| compound | space group | system | theory | remark | result |
|---|---|---|---|---|---|
| FrPbF3 | Pm-3m | - | DSH | - | theoretical band gap 5.52 eV |
| Ru3GaAl2 | Cmmm | - | HSE03 | - | theoretical band gap 0.00 eV |
| ZrTaZn6 | P4/mmm | - | r2SCAN | - | resistivity times mean free path along worst axis 17.7 ×10⁻¹⁶ Ω m² |
| SbO(AsO4) | C2/c | mobile holes (h⁺) | HSE06 + spin-orbit coupling | - | Seebeck coefficient at 900 K (doping 1e+18 per cm³) 840 μV/K; Seebeck coefficient at 900 K (doping 1e+19 per cm³) 642 μV/K; Seebeck coefficient at 900 K (doping 1e+20 per cm³) 444 μV/K; Seebeck coefficient at 900 K (doping 1e+21 per cm³) 246 μV/K |
| Li2ScO6Cl | R-3 | - | PBEsol | - | electron effective mass 1.23 m_e |
| Eu2MgSi2O7 | P-421m | - | r2SCAN | - | elastic constant (C11) 160 GPa; elastic constant (C12) 74.4 GPa; elastic constant (C13) 61.3 GPa; elastic constant (C33) 150 GPa; elastic constant (C44) 43.7 GPa; elastic constant (C66) 55.9 GPa |
| TaFeCoSi | F-43m | - | BEEF-vdW | - | lowest optical phonon at the zone centre (negative if imaginary) 194.5 cm⁻¹ |
| Y3AlTe6 | Cmc21 | - | r2SCAN+rVV10 | - | formation energy -1.35 eV/atom |
| P-62m TaN(11-20) on P63/mmc C(0001) | - | - | r2SCAN+rVV10 | - | shortest distance across 3.13 Å |
| Rb2SbB3O8 | P21/c | rubidium vacancy (V_Rb), site 4e at 0.25 0.1 0.02 | r2SCAN with HSE06 band edges | further charges may be stable | transition level above valence band (0/-1) 1.71 eV; transition level below conduction band (0/-1) 3.96 eV |
| Ir4AgCu | Amm2 | - | HISS | - | theoretical band gap 0.00 eV |
| MgMn2F6 | R-3 | - | r2SCAN+U | - | site moments (Mn) 4.20 μB; site moments (F) 0.05 μB |